Computed values

At the r2SCAN, for the best-conducting or the mean polarisation level, LiZrS2 (R-3m, no. 166) shows a threshold energy for interband transitions to give ε″ = 1 (most conductive or averaged polarisation) of 2.57 eV and an energy of the lowest-lying plasmon mode for the most conducting or the mean polarization of 1.85 eV.
According to r²SCAN, ScOsIr2 (P4/mmm, no. 123) has a total magnetic moment per atom of 0.00 Bohr magnetons per atom.
According to r²SCAN, cubic perovskite CaPdH3 has an average volume per atom of 10.1 Å3/atom.
At the r²SCAN level, Cr6GaGe (Pm-3, no. 200) (spin polarization neglected) shows a bulk elastic modulus of 245 GPa.